Q: What does r²SCAN+rVV10 give for TmI3 (C2/m)?
A: The in-plane conduction-band effective mass is 0.70 m0, the m$_e$* (DOS) is 0.99 m0, the 300 K effective density of conduction-band states N$_C$ is 2.5e+19 cm^-3, the energy distance from the lowest conduction band to the next is 0.25 eV, the effective mass of holes is 1.3 m0 and the in-plane effective mass of holes is 2.0 m0.

Q: What does r²SCAN+rVV10 give for TmBr$_2$F (Immm)?
A: The in-plane conduction-band effective mass is 0.58 m0, the m$_e$* (DOS) is 0.95 m0, the 300 K effective density of conduction-band states N$_C$ is 2.3e+19 cm^-3, the energy distance from the lowest conduction band to the next is 1.89 eV, the effective mass of holes is 2.0 m0 and the in-plane effective mass of holes is 1.6 m0.

Q: What does r²SCAN+U+rVV10 give for AgNiCl$_4$ (P2/m)?
A: The in-plane conduction-band effective mass is 1.3 m0, the m$_e$* (DOS) is 4.5 m0, the 300 K effective density of conduction-band states N$_C$ is 2.4e+20 cm^-3, the CB1–CB2 separation within the CBM spin channel is 2.67 eV, the effective mass of holes is 1.6 m0 and the in-plane effective mass of holes is 1.1 m0.

Task: estimate the r²SCAN+rVV10 result for germanium monoxide (GeO) (Pca2$_1$).
Answer: in-plane conduction-band effective mass 1.1 m0, m$_e$* (DOS) 1.8 m0, 300 K effective density of conduction-band states N$_C$ 6.1e+19 cm^-3, energy distance from the lowest conduction band to the next 0.00 eV, effective mass of holes 0.96 m0 and in-plane effective mass of holes 1.5 m0

Q: What does r²SCAN+rVV10 give for AsTeSe (C2/m)?
A: The in-plane conduction-band effective mass is 0.44 m0, the m$_e$* (DOS) is 0.39 m0, the 300 K effective density of conduction-band states N$_C$ is 6.1e+18 cm^-3, the energy distance from the lowest conduction band to the next is 0.50 eV, the effective mass of holes is 0.24 m0 and the in-plane effective mass of holes is 0.20 m0.

Q: What does r²SCAN+rVV10 give for Ba(OH)Cl·4H$_2$O (P$\bar{1}$)?
A: The in-plane conduction-band effective mass is 0.50 m0, the m$_e$* (DOS) is 0.53 m0, the 300 K effective density of conduction-band states N$_C$ is 9.6e+18 cm^-3, the energy distance from the lowest conduction band to the next is 1.83 eV, the effective mass of holes is 10 m0 and the in-plane effective mass of holes is 8.3 m0.

Q: What does r²SCAN+U+rVV10 give for MnHClF$_2$ (P2$_1$/m)?
A: The in-plane conduction-band effective mass is 0.50 m0, the m$_e$* (DOS) is 0.49 m0, the 300 K effective density of conduction-band states N$_C$ is 8.7e+18 cm^-3, the CB1–CB2 separation within the CBM spin channel is 0.26 eV, the effective mass of holes is 6.3 m0 and the in-plane effective mass of holes is 4.8 m0.

Q: What does r²SCAN+rVV10 give for TlSeO$_2$F (P2$_1$/m)?
A: The in-plane conduction-band effective mass is 0.74 m0, the m$_e$* (DOS) is 2.4 m0, the 300 K effective density of conduction-band states N$_C$ is 9.5e+19 cm^-3, the energy distance from the lowest conduction band to the next is 0.00 eV, the effective mass of holes is 1.8 m0 and the in-plane effective mass of holes is 2.1 m0.

Q: What does r²SCAN+rVV10 give for InSn$_2$SbSe$_5$ (Cmc2$_1$)?
A: The in-plane conduction-band effective mass is 0.25 m0, the m$_e$* (DOS) is 0.39 m0, the 300 K effective density of conduction-band states N$_C$ is 6.2e+18 cm^-3, the energy distance from the lowest conduction band to the next is 0.46 eV, the effective mass of holes is 0.77 m0 and the in-plane effective mass of holes is 0.72 m0.